Simulation summary

## Sr3RuMnO7 in #107
PBE+U results
unit-cell volume: 316.6 Å³
number of atoms in the cell: 24

## Mg2O in #129
r²SCAN results
unit-cell volume (78 atoms): 1051 Å³

## Sr2YTaO6 (strontium yttrium tantalate) in #12
r²SCAN results
cell volume (20 atoms): 282.8 Å³

## Dy2OsB6 in #55
r²SCAN results
unit cell volume (36 atoms): 384.5 Å³
volume per atom: 10.68 Å³

## Cd2ZnTe3 in #156
GGA-PBE results
unit-cell volume: 204.2 Å³
number of formula units Z: 1
volume per atom: 34.04 Å³

## Cu2MoO6 in #60
r²SCAN results
conventional cell volume: 364.3 Å³
number of atoms in the cell: 36

## CeMnRuGe2 in I-4m2
r²SCAN results
cell volume V: 182.5 Å³
number of formula units Z: 2

## orthorhombic perovskite samarium nickelate
r²SCAN results
volume of the conventional unit cell (Z = 4): 216.6 Å³